## BaSb$_2$B$_4$O$_{12}$ (C2/c)
r2SCAN shifted to the HSE06 gap results
photon energy at which the direct absorption coefficient reaches 1 μm⁻¹: 5.87 eV
theoretical energy difference ΔE (absorption onset minus band gap): 0.39 eV
photon energy at which the direct absorption coefficient reaches 10 μm⁻¹: 6.34 eV
direct absorption coefficient at 589 nm: 0.00 per μm
η$_{max}$ of an ideal 0.5 μm thick solar cell (direct transitions only): 0.0 %

## ZrFeP (Pnma)
r²SCAN results
largest atomic magnetic moment: 2.31 μ_B
saturation magnetization: 0.00 T
spin polarization ratio at the Fermi energy (absolute value): 0.00 %
energy of the lowest non-ferromagnetic order relative to the ferromagnetic state: -74 meV per magnetic atom

## Lu4Zr3O12 (P-1), electrons
r2SCAN + SOC results
300 K Seebeck coefficient when doped to 1e+18 carriers per cubic centimeter: -593 μV K⁻¹
300 K Seebeck coefficient when doped to 1e+19 carriers per cubic centimeter: -395 μV K⁻¹
300 K Seebeck coefficient when doped to 1e+20 carriers per cubic centimeter: -206 μV K⁻¹
300 K Seebeck coefficient when doped to 1e+21 carriers per cubic centimeter: -73 μV K⁻¹

## wulfenite (PbMoO4) (I41/a)
BEEF-vdW results
theoretical direct gap E$_g$^dir: 3.04 eV

## LaIrO$_5$ (P-1)
r²SCAN results
number of electrons in occupied 5d states per La atom: 1.1
lanthanum 5d band centre (filled states only, Fermi level at zero): -3.45 eV
number of electrons in occupied 4f states per La atom: 0.2
lanthanum 4f band centre (filled states only, Fermi level at zero): -2.43 eV
number of electrons in occupied 5d states per Ir atom: 5.8
iridium 5d band centre (filled states only, Fermi level at zero): -5.70 eV

## Zr$_3$Pd$_4$Bi$_4$ (Pm)
r²SCAN results
volume: 23 Å^3/atom

## SrNi2(PO4)2 (R-3)
r2SCAN+U results
net magnetization: 0.0 Bohr magnetons per atom

## Ga$_3$AlN$_4$ (Cm)
r²SCAN results
electron DOS effective mass: 0.22 m₀
conduction band effective density of states N$_c$ at room temperature: 2.6e+18 per cm³
splitting between the lowest and second-lowest conduction bands: 1.94 eV
valence-band hole effective mass: 1.7 m₀
density of states effective mass of holes: 2.2 m₀
N$_V$ (300 K): 8.4e+19 per cm³

## Ru2Al3 (I4/mmm), Na substituting for Ru, 1 in 10
mBEEF results
remark: doubtful: it includes the strain energy of another functional's geometry
ΔE$_{sub}$: 4.0 eV

## AgPuH2Br8 (P-1)
r2SCAN+rVV10 results
energy above the ground-state hull: 20 meV per atom
cohesive energy (E$_{coh}$): 2.75 eV atom⁻¹
density: 4.91 g/cm^3
formation enthalpy with spin-orbit coupling: -0.813 eV atom⁻¹

## Tl$_2$HfBr$_5$Cl (I4mm)
r2SCAN+rVV10 results
EFG V$_{zz}$ (Cl): 3.81 ×10²¹ V/m²
η$_Q$(Cl): 0.00
magnitude of the Cl quadrupole coupling constant: 7.52 MHz
frequency of the uppermost Cl NQR line: 3.76 MHz

## Zr$_5$Sb$_3$Se (P6$_3$/mcm)
r²SCAN results
remark: metallic, and in good metals electrons carry most of the heat
ratio of bulk modulus to shear modulus: 2.33
compressional wave velocity: 4.91 km s⁻¹
transverse sound velocity: 2.56 km s⁻¹
average acoustic velocity: 2.87 km s⁻¹
T$_D$: 307 K
amorphous limit of the lattice thermal conductivity: 0.72 W/(m K)